| compound | space group | method | result |
|---|---|---|---|
| YCsTe₃O₈ | R3̄ | rVV10 | cell volume (hexagonal axes, Z = 6) 1398 Å³; volume per atom 17.92 Å³ |
| In₂EuO₄I | P4/mmm | MACE-MPA-0 (machine-learned potential) | unit cell volume 142.1 Å³; number of formula units Z 1; volume per atom 17.76 Å³ |
| CuCo₂Hf | P4/mmm | optPBE-vdW | unit cell volume 52.68 Å³; number of atoms in the cell 4 |
| MgGePAs | R3m | DFT (PBE) | volume of the unit cell (hexagonal axes, 12 atoms) 294.3 Å³ |
| Cu2TiAs2 | P-3m1 | r2SCAN+D3(BJ)+SOC | unit-cell volume 78.09 Å³; number of formula units Z 1 |
| SnZrPb₂O₆ | P4/mmm | WC | volume of the conventional unit cell (10 atoms) 140.7 Å³ |
| Ni₄YPSe₄ | C2/m | r2SCAN+rVV10 | unit cell volume (Z = 2) 392.0 Å³ |
| Nb6AlBi | P4/mmm | r2SCAN meta-GGA | unit cell volume 470.9 Å³; number of formula units Z 3; volume per atom 19.62 Å³ |
| Rb₂CO₃ | C2/c | DFT (PBE) | unit cell volume 457.0 Å³; number of formula units Z 4 |
| orthorhombic NiGe | Pnma | r2SCAN meta-GGA | volume of the conventional unit cell (Z = 4) 106.2 Å³ |
| Pb2ZnSnTe4 | R3m | PET-MAD-S 1.6 (machine-learned potential) | unit cell volume (hexagonal axes, Z = 3) 784.7 Å³ |
| Cu3TaTeSe3 | R3m | HSE06+D3 | volume of the conventional unit cell (hexagonal axes) 535.7 Å³; number of atoms in the cell 24; volume per atom 22.32 Å³ |
| Hf₃Si₃N₈ | R3 | DFT (PBEsol) | cell volume (hexagonal axes, Z = 3) 481.6 Å³ |
| SiGe | P63/mmc | DFT (PBE) | conventional cell volume 74.31 Å³; number of formula units Z 2 |
| cubic Sr2Si | Fm-3m | r2SCAN meta-GGA | volume of the conventional unit cell (12 atoms) 443.4 Å³ |
| Au2PbSb | Pmc21 | DFT (PBEsol) | unit cell volume (8 atoms) 180.8 Å³; volume per atom 22.60 Å³ |
| VTiTbN₄ | Pna2₁ | r2SCAN meta-GGA | unit-cell volume 366.8 Å³; number of formula units Z 4 |
| Be₄Si₂O₉H₂ | Cmc2₁ | BEEF-vdW | unit cell volume 633.1 Å³; number of atoms in the cell 68 |
| VGaF3 | Pm-3m | SevenNet-0 (machine-learned potential) | cell volume (5 atoms) 74.60 Å³ |
| BiCaAsO₆ | P312 | DFT (PBEsol) | conventional cell volume 117.9 Å³; number of atoms in the cell 9 |
| LuSb₂O₄Cl | P4/mmm | WC | unit cell volume 119.5 Å³; number of formula units Z 1 |
| BiCoLa₂Ca | P4/mmm | r2SCAN+rVV10 | unit cell volume (5 atoms) 143.2 Å³ |
| Rh₄Co₃Li | Im3̄m | r2SCAN meta-GGA | cell volume V (16 atoms) 204.2 Å³ |
| alpha-VSr₂O₄ | I4/mmm | PET-OMat-S (machine-learned potential) | cell volume V 194.0 Å³; number of atoms in the cell 14 |